Simulation summary

AlScSe3 (No. 40) by HSE06+D3 → conventional cell volume 496.8 Å³, number of atoms in the cell 20
Zn<sub>4</sub>Mg<sub>2</sub>Se<sub>4</sub>TeS (Cm) by r²SCAN → unit-cell volume (Z = 2) 582.1 Å³
AlInO<sub>3</sub> (R-3c) by GGA-PBE → conventional cell volume (hexagonal axes) 370.5 Å³, number of formula units Z 6
19H-carborundum (P3m1) by GGA-PBEsol → volume of the conventional unit cell (Z = 19) 394.8 Å³
PbThI<sub>2</sub>Br<sub>4</sub> (Cc) by MACE-MPA-0 (machine-learned potential) → unit cell volume 1369 Å³, number of atoms in the cell 32
Ir<sub>2</sub>Lu<sub>4</sub>Tm<sub>3</sub>S<sub>2</sub> (Imm2) by GGA-PBE → unit-cell volume (Z = 2) 499.2 Å³
Be<sub>2</sub>BaP<sub>2</sub> (I4/mmm) by r²SCAN → cell volume V (10 atoms) 180.9 Å³, volume per atom 18.09 Å³
ZnMnCrO4 (C2/c) by r2SCAN+U → cell volume V (Z = 4) 294.3 Å³, volume per atom 10.51 Å³
MoCr<sub>4</sub>Hf<sub>2</sub>Ta (Pmmm) by GGA-PBEsol → conventional cell volume (8 atoms) 118.2 Å³
Ba3Ag4Au2 (C2/m) by r²SCAN → unit-cell volume 525.4 Å³, number of atoms in the cell 18, volume per atom 29.19 Å³
SnGeSe<sub>2</sub> (Cmc2<sub>1</sub>) by LDA → unit cell volume 383.9 Å³, number of formula units Z 4
SnGeSi<sub>4</sub>O<sub>12</sub> (C2) by GGA-PBE → volume of the conventional unit cell 512.2 Å³, number of formula units Z 2
Al<sub>2</sub>GaYN<sub>4</sub> (C2/m) by GGA-PBEsol → cell volume (Z = 2) 162.5 Å³
GaAl<sub>2</sub>InP<sub>3</sub>As (Pm) by GFN1-xTB (tight binding) → cell volume 182.1 Å³, number of formula units Z 1
CaPdF4 (I4/mcm) by r2SCAN+rVV10 → unit cell volume 317.0 Å³, number of formula units Z 4
Hf2Zr2Se3S2Te3 (Pm) by HSE06+D3(BJ) → conventional cell volume 302.7 Å³, number of atoms in the cell 12